Computed values

## Ta5VMo4 (P4/mmm)
DFT-r2SCAN results
electrons per atom (filled shells, Ta 5d): 3.9
band centre from the Fermi level (filled shells, Ta 5d): -2.06 eV
electrons per atom (filled shells, V 3d): 3.8
band centre from the Fermi level (filled shells, V 3d): -1.56 eV
electrons per atom (filled shells, Mo 4d): 5.3
band centre from the Fermi level (filled shells, Mo 4d): -2.01 eV

## Ru2Rh3Pt3 (Immm)
DFT-r2SCAN results
electrons per atom (filled shells, Ru 4d): 7.1
band centre from the Fermi level (filled shells, Ru 4d): -3.23 eV
electrons per atom (filled shells, Rh 4d): 8.2
band centre from the Fermi level (filled shells, Rh 4d): -2.94 eV
electrons per atom (filled shells, Pt 5d): 8.8
band centre from the Fermi level (filled shells, Pt 5d): -3.99 eV

## FeInTeO6 (P42nm)
r2SCAN+U results
electrons per atom (filled shells, Te 5s): 0.7
band centre from the valence band top (filled shells, Te 5s): -9.80 eV
electrons per atom (filled shells, Te 5p): 1.2
band centre from the valence band top (filled shells, Te 5p): -5.59 eV
electrons per atom (filled shells, O 2p): 5.0
band centre from the valence band top (filled shells, O 2p): -2.66 eV

## MnInCr2O6 (P1)
r2SCAN+U results
electrons per atom (filled shells, Cr 3d): 4.1
band centre from the valence band top (filled shells, Cr 3d): -2.53 eV
electrons per atom (filled shells, O 2p): 5.0
band centre from the valence band top (filled shells, O 2p): -3.75 eV

## Y2MgCu3Ga4 (P-4m2)
DFT-r2SCAN results
electrons per atom (filled shells, Ga 4p): 2.7
band centre from the Fermi level (filled shells, Ga 4p): -2.60 eV

## Nb6MoCr (I4/mmm)
DFT-r2SCAN results
electrons per atom (filled shells, Nb 4d): 4.2
band centre from the Fermi level (filled shells, Nb 4d): -1.85 eV
electrons per atom (filled shells, Mo 4d): 5.3
band centre from the Fermi level (filled shells, Mo 4d): -2.01 eV
electrons per atom (filled shells, Cr 3d): 5.0
band centre from the Fermi level (filled shells, Cr 3d): -1.72 eV

## CaIr4P3 (P4/mmm)
DFT-r2SCAN results
electrons per atom (filled shells, Ir 5d): 8.0
band centre from the Fermi level (filled shells, Ir 5d): -4.13 eV
electrons per atom (filled shells, P 3p): 3.5
band centre from the Fermi level (filled shells, P 3p): -6.56 eV

## Sc4Pd2AuZn (R-3m)
DFT-r2SCAN results
electrons per atom (filled shells, Sc 3d): 1.9
band centre from the Fermi level (filled shells, Sc 3d): -2.13 eV
electrons per atom (filled shells, Pd 4d): 9.3
band centre from the Fermi level (filled shells, Pd 4d): -3.50 eV
electrons per atom (filled shells, Au 5d): 9.6
band centre from the Fermi level (filled shells, Au 5d): -5.49 eV